Simulation summary

Calculations on MoSi2-type HfPd₂ with GGA-PBEsol yield a cell volume V of 99.00 Å³ and a number of formula units Z of 2.

With SevenNet-0 (machine-learned potential), we obtain for Sc₆InN₇ in C2/m a cell volume V (Z = 2) of 325.8 Å³ and a volume per atom of 11.63 Å³.

Calculations on YPd2Al in P63/mmc with r²SCAN yield a cell volume V (Z = 2) of 149.6 Å³ and a volume per atom of 18.70 Å³.

Calculations on Be₄HfN₄ in P3̄m1 with r2SCANh yield a cell volume V of 76.32 Å³, a number of atoms in the cell of 9 and a volume per atom of 8.480 Å³.

Calculations on Co₄NiPtGa₆ in I4/mmm with SevenNet-0 (machine-learned potential) (remark: doubtful: it relaxed to a cell whose proportions differ from the given one's by over 8%) yield a cell volume V of 303.1 Å³, a number of formula units Z of 2 and a volume per atom of 12.63 Å³.

With PBE+U, we obtain for Gd₄Ir₉Si₅ in R3̄m a cell volume V (hexagonal axes, 54 atoms) of 917.5 Å³.

Calculations on SrTaNO₂ in P4mm with GGA-PBEsol yield a cell volume V (Z = 1) of 66.47 Å³ and a volume per atom of 13.29 Å³.

Calculations on PtCu2 in P-3m1 with CHGNet 0.3.0 (machine-learned potential) yield a cell volume V of 40.37 Å³ and a number of atoms in the cell of 3.

With MACE-MPA-0 (machine-learned potential), we obtain for SrSc₂PbO₆ in R32 a cell volume V (hexagonal axes) of 409.0 Å³, a number of formula units Z of 3 and a volume per atom of 13.63 Å³.

Calculations on LaZnAlGaPb in P4mm with GGA-PBEsol yield a cell volume V of 446.5 Å³ and a number of atoms in the cell of 20.

Calculations on Zn₂Ga₂S₅ in P3̄m1 with LDA yield a cell volume V (Z = 1) of 150.0 Å³ and a volume per atom of 16.66 Å³.

With GGA-PBEsol, we obtain for anti-NiAs-type niobium nitride a cell volume V of 42.51 Å³ and a number of atoms in the cell of 4.

Calculations on MnFe₂Ni in P4mm with GGA-PBE yield a cell volume V (4 atoms) of 43.27 Å³ and a volume per atom of 10.82 Å³.

Calculations on wurtzite indium antimonide with WC yield a cell volume V (4 atoms) of 140.0 Å³.

With GGA-PBE, we obtain for rocksalt zirconium nitride a cell volume V of 96.34 Å³, a number of formula units Z of 4 and a volume per atom of 12.04 Å³.

With r2SCAN+rVV10, we obtain for Ca₃VN₃ in P6₃/m a cell volume V (Z = 2) of 229.0 Å³.

With r2SCAN+D3(BJ)-ATM, we obtain for RbCuO in I4/mmm a cell volume V of 513.2 Å³ and a number of formula units Z of 8.

With GGA-PBEsol, we obtain for Mg2TaSb3O12 in Cmm2 a cell volume V (Z = 2) of 409.6 Å³ and a volume per atom of 11.38 Å³.

Calculations on AgPdCuSn in I-4m2 with r2SCAN+SOC yield a cell volume V (Z = 2) of 129.4 Å³.

With PET-MAD-S 1.6+D3(BJ) (machine-learned potential), we obtain for BTe in Fmm2 a cell volume V (Z = 8) of 334.5 Å³.

Calculations on WCl6 in R-3 with rVV10 yield a cell volume V (hexagonal axes) of 527.1 Å³ and a number of atoms in the cell of 21.

With HSE06, we obtain for tetragonal sodium alanate a cell volume V of 274.1 Å³ and a number of atoms in the cell of 24.

Calculations on MoReSe4 in P-6m2 with LDA yield a cell volume V (Z = 1) of 116.9 Å³.

With GGA-PBEsol, we obtain for HfZrV₆Ge₄ in Amm2 a cell volume V of 360.8 Å³, a number of formula units Z of 2 and a volume per atom of 15.03 Å³.

Calculations on Cu₂HfS₃ in P2₁/m with r²SCAN yield a cell volume V (Z = 2) of 228.5 Å³.

With r²SCAN, we obtain for Ca₂YCu₂Si₂S in P6₃/mmc a cell volume V (Z = 2) of 326.1 Å³.

With GGA-PBE, we obtain for TmCrB4 in Pbam a cell volume V (24 atoms) of 228.7 Å³.

Calculations on Mn₂MoO₆ in P4₂/mnm with r2SCAN+U yield a cell volume V (Z = 2) of 186.1 Å³.

Calculations on anti-CdI2-type silver subfluoride with r²SCAN yield a cell volume V of 44.48 Å³ and a number of atoms in the cell of 3.

Calculations on MnCoB₃ in Cmcm with GGA-PBE yield a cell volume V (20 atoms) of 153.0 Å³ and a volume per atom of 7.650 Å³.

Calculations on CaTe₃ in Cmcm with r2SCAN+rVV10 yield a cell volume V of 501.0 Å³ and a number of atoms in the cell of 16.

With LDA, we obtain for ZrTaNi4Si4 in Cmmm a cell volume V (Z = 2) of 254.8 Å³.